According to WC, G-phase MnAl12 has a density of states within about 0.4 eV of the Fermi level of 0.294 states/eV per atom.